Simulation summary

We ran AM05 on Co2AlSi2 [P-3m1] and found that its unit cell volume (5 atoms) is 59.97 Å³.